Calculated properties

ZnSc$_{2}$Se$_{4}$ (Fd-3m) by HSE06 -> optical dielectric constant 7.19, optical refractive index 2.68, n$_{max}$ − n$_{min}$ 0.000, sub-bandgap reflectance 0.209, electronic polarizability 26.8 Å³ per formula unit
ScRhZn3Cd (R3m) by PBEsol+DMFT -> maximum long-time d-shell magnetic moment in the paramagnetic phase 0.000 μB, largest instantaneous d-shell moment m$_{inst}$ 1.108 μB
ThPd (Pnma) by r2SCAN -> C$_{44}$ 29.9 GPa, C$_{55}$ 11.5 GPa, C$_{66}$ 22.9 GPa
CuSnAsTe (R3m) by vdW-DF-cx (remark: doubtful: it includes the strain energy of another functional's geometry) -> formation energy from the elements -0.05 eV atom⁻¹
Ta$_{2}$MnAl$_{3}$ (P6$_{3}$/mmc) by r2SCAN -> average net Bader charge per Ta atom 0.34 e, average net Bader charge per Mn atom -1.58 e
Pb4Ge3Sn (Cmm2), +1% biaxial strain in the (100) plane by PBEsol (remark: doubtful) -> strain energy E$_{s}$ 1.200 meV/atom
high-temperature GeSe$_{2}$ by r2SCAN with spin–orbit coupling -> spin-orbit-induced spin splitting in the valence band 0.00 meV, VB spin-splitting coefficient α 0.00 eV Å, magnitude of the conduction-band spin splitting 0.00 meV, conduction-band spin-splitting coefficient α 0.00 eV Å
BaSnGe (P3m1) by r2SCAN -> V$_{zz}$ at the Ba nucleus 2.45 ×10²¹ V/m², electric field gradient asymmetry η at the barium nucleus 0.00, Ba quadrupolar coupling constant C$_{Q}$ (absolute value) 14.0 MHz, maximum barium nuclear quadrupole resonance (NQR) frequency 6.98 MHz, V$_{zz}$ at the Sn nucleus -12.7 ×10²¹ V/m², electric field gradient asymmetry η at the tin nucleus 0.00